Computed values

Compound; Symmetry; Method; Result
Ni2GeSi; Pmm2; WC; unit cell volume (4 atoms) 48.71 Å³
Ca₃Al₂Ge₂; Immm; DFT-r2SCAN; unit cell volume (Z = 2) 347.3 Å³